DFT results

ilmenite-type O3SnZn was studied in DFT (r2SCAN), where its unit cell volume (hexagonal axes) equals 342.0 Å³ and its number of formula units Z equals 6.
Within N12, Ta3Ru4Zn (R-3m) is found to have a unit cell volume (hexagonal axes) of 358.3 Å³, a number of formula units Z of 3 and a volume per atom of 14.93 Å³.